Task: estimate the r2SCAN meta-GGA result for Ga9Zn2Mg3 [#71].
Answer: electric field gradient V_zz at Zn 1.21 ×10²¹ V/m², zinc electric field gradient (EFG) asymmetry parameter 0.84, magnitude of C_Q(Zn) 3.58 MHz and highest zero-field quadrupole resonance frequency of the Zn nuclei 0.971 MHz

Q: What does r2SCAN+rVV10 give for Y4CaSrS8 [#160]?
A: The electric field gradient V_zz at Sr is -2.42 ×10²¹ V/m², the strontium electric field gradient (EFG) asymmetry parameter is 0.00, the magnitude of C_Q(Sr) is 17.8 MHz, the highest zero-field quadrupole resonance frequency of the Sr nuclei is 2.97 MHz, the electric field gradient V_zz at Ca is -0.34 ×10²¹ V/m² and the calcium electric field gradient (EFG) asymmetry parameter is 0.00.

Q: What does r2SCAN+rVV10 give for Ba3Ca2Sb3 [P63/mcm]?
A: The electric field gradient V_zz at Ba is -7.32 ×10²¹ V/m², the barium electric field gradient (EFG) asymmetry parameter is 0.34, the magnitude of C_Q(Ba) is 41.7 MHz, the highest zero-field quadrupole resonance frequency of the Ba nuclei is 21.3 MHz, the electric field gradient V_zz at Ca is 0.034 ×10²¹ V/m² and the calcium electric field gradient (EFG) asymmetry parameter is 0.00.

Task: estimate the r2SCAN+U+rVV10 result for V2MgBr6 [#12].
Answer: electric field gradient V_zz at Mg 0.113 ×10²¹ V/m², magnesium electric field gradient (EFG) asymmetry parameter 0.19, magnitude of C_Q(Mg) 0.544 MHz, highest zero-field quadrupole resonance frequency of the Mg nuclei 0.162 MHz, electric field gradient V_zz at V 0.157 ×10²¹ V/m² and vanadium electric field gradient (EFG) asymmetry parameter 0.84

Task: estimate the r2SCAN+rVV10 result for PdTaTe2 [#14].
Answer: electric field gradient V_zz at Pd 5.68 ×10²¹ V/m², palladium electric field gradient (EFG) asymmetry parameter 0.38, magnitude of C_Q(Pd) 90.6 MHz, highest zero-field quadrupole resonance frequency of the Pd nuclei 26.5 MHz, electric field gradient V_zz at Ta 12.7 ×10²¹ V/m² and tantalum electric field gradient (EFG) asymmetry parameter 0.57

Task: estimate the r2SCAN+U result for AgFe3(CO3)4 [R32].
Answer: electric field gradient V_zz at Ag -3.48 ×10²¹ V/m², silver electric field gradient (EFG) asymmetry parameter 0.02, electric field gradient V_zz at Fe 13.4 ×10²¹ V/m² and iron electric field gradient (EFG) asymmetry parameter 0.27

Task: estimate the r2SCAN meta-GGA result for CaAg2TiF8 [P2/m].
Answer: electric field gradient V_zz at Ti 3.52 ×10²¹ V/m², titanium electric field gradient (EFG) asymmetry parameter 0.61, magnitude of C_Q(Ti) 21.0 MHz and highest zero-field quadrupole resonance frequency of the Ti nuclei 4.33 MHz

Q: What does r2SCAN meta-GGA give for ZnCo2YGe2 [#164]?
A: The electric field gradient V_zz at Y is 0.37 ×10²¹ V/m², the yttrium electric field gradient (EFG) asymmetry parameter is 0.53, the electric field gradient V_zz at Co is 2.10 ×10²¹ V/m², the cobalt electric field gradient (EFG) asymmetry parameter is 0.15, the magnitude of C_Q(Co) is 21.4 MHz and the highest zero-field quadrupole resonance frequency of the Co nuclei is 4.57 MHz.

Q: What does r2SCAN meta-GGA give for InCr4Se8 [F-43m]?
A: The electric field gradient V_zz at In is 0.00 ×10²¹ V/m², the electric field gradient V_zz at Cr is -0.41 ×10²¹ V/m², the chromium electric field gradient (EFG) asymmetry parameter is 0.00, the magnitude of C_Q(Cr) is 1.50 MHz and the highest zero-field quadrupole resonance frequency of the Cr nuclei is 0.749 MHz.

Q: What does r2SCAN meta-GGA give for Zn4Ca3Sr2 [#14]?
A: The electric field gradient V_zz at Sr is -3.18 ×10²¹ V/m², the strontium electric field gradient (EFG) asymmetry parameter is 0.72, the magnitude of C_Q(Sr) is 23.5 MHz and the highest zero-field quadrupole resonance frequency of the Sr nuclei is 3.74 MHz.

Q: What does r2SCAN meta-GGA give for AlW6Si [#200]?
A: The electric field gradient V_zz at W is 5.74 ×10²¹ V/m², the tungsten electric field gradient (EFG) asymmetry parameter is 0.54, the electric field gradient V_zz at Al is 0.00 ×10²¹ V/m² and the electric field gradient V_zz at Si is 0.00 ×10²¹ V/m².

Task: estimate the r2SCAN meta-GGA result for Rh2La2Ge [#15].
Answer: electric field gradient V_zz at Ge 2.21 ×10²¹ V/m², germanium electric field gradient (EFG) asymmetry parameter 0.71, magnitude of C_Q(Ge) 10.5 MHz and highest zero-field quadrupole resonance frequency of the Ge nuclei 1.67 MHz

Q: What does r2SCAN meta-GGA give for Sn2Zr6C [#225]?
A: The electric field gradient V_zz at Zr is -18.5 ×10²¹ V/m², the zirconium electric field gradient (EFG) asymmetry parameter is 0.00, the magnitude of C_Q(Zr) is 78.5 MHz, the highest zero-field quadrupole resonance frequency of the Zr nuclei is 23.6 MHz, the electric field gradient V_zz at Sn is 0.00 ×10²¹ V/m² and the electric field gradient V_zz at C is 0.00 ×10²¹ V/m².

Task: estimate the r2SCAN meta-GGA result for K3YSb2O6 [P-3m1].
Answer: electric field gradient V_zz at O 7.51 ×10²¹ V/m², oxygen electric field gradient (EFG) asymmetry parameter 0.17, magnitude of C_Q(O) 4.65 MHz and highest zero-field quadrupole resonance frequency of the O nuclei 1.39 MHz

Q: What does r2SCAN meta-GGA give for CuAgBa2Se2F2 [#115]?
A: The electric field gradient V_zz at Cu is 0.28 ×10²¹ V/m², the copper electric field gradient (EFG) asymmetry parameter is 0.00, the magnitude of C_Q(Cu) is 1.47 MHz, the highest zero-field quadrupole resonance frequency of the Cu nuclei is 0.734 MHz, the electric field gradient V_zz at Se is -2.21 ×10²¹ V/m² and the selenium electric field gradient (EFG) asymmetry parameter is 0.87.

Task: estimate the r2SCAN meta-GGA result for AlGaPd6 [#65].
Answer: electric field gradient V_zz at Ga 6.74 ×10²¹ V/m², gallium electric field gradient (EFG) asymmetry parameter 0.37, magnitude of C_Q(Ga) 27.9 MHz, highest zero-field quadrupole resonance frequency of the Ga nuclei 14.2 MHz, electric field gradient V_zz at Al 2.33 ×10²¹ V/m² and aluminum electric field gradient (EFG) asymmetry parameter 0.32